Simulation summary

CuBSeS (space group #24), holes in the valence band by HSE06 + SOC -> maximum S²σ/τ at 300 K 20 ×10¹⁰ W/(m K² s), maximum S²σ/τ at 600 K 50 ×10¹⁰ W/(m K² s), maximum S²σ/τ at 900 K 68 ×10¹⁰ W/(m K² s)